1. titanium copper boride (Ti₂CuB₂) (Cmmm, orthorhombic): hybrid DFT (HSE06) lowest zone-center optical phonon frequency (negative if imaginary) 190.2 cm⁻¹
2. gallium aluminum arsenide (GaAlAs₂) (P2₁/m, monoclinic): DFT (PBEsol) lowest zone-center optical phonon frequency (negative if imaginary) 46.42 cm⁻¹, directionally averaged lattice thermal conductivity κL at 300 K 24.50 W m⁻¹ K⁻¹, average lattice thermal conductivity of the isotopically pure crystal at 300 K 24.79 W m⁻¹ K⁻¹; vs experiment: Al0.5Ga0.5As (alloy, F-43m): thermal conductivity = 11 W/(m K) (alloy)
3. Cd₂Zn₆S₅Se₃ (P3m1, trigonal): DFT (PBEsol) lowest zone-center optical phonon frequency (negative if imaginary) 21.28 cm⁻¹
4. intermetallic Mn₃Pb (Fm-3m, cubic): MACE-MPA-0 (machine-learned potential) (remark: not the ground state) lowest zone-center optical phonon frequency (negative if imaginary) 119.6 cm⁻¹
5. PS2 (C2/m): rVV10 lowest zone-center optical phonon frequency (negative if imaginary) -216.1 cm⁻¹
6. ScRh3 (P63/mmc): AM05 lowest zone-center optical phonon frequency (negative if imaginary) 100.5 cm⁻¹
7. lead sulfide (PbS) (P2₁/m, monoclinic): PET-OMAD-S (machine-learned potential) lowest zone-center optical phonon frequency (negative if imaginary) 31.33 cm⁻¹
8. intermetallic Cr₅Cu (P4/mmm, tetragonal): SevenNet-l3i5 (machine-learned potential) lowest zone-center optical phonon frequency (negative if imaginary) 110.2 cm⁻¹